Calculated properties

Compound	Symmetry	Method	Unit cell volume (40 atoms) [Å³]
Au3Dy3Sb4	I-43d	r²SCAN	964.0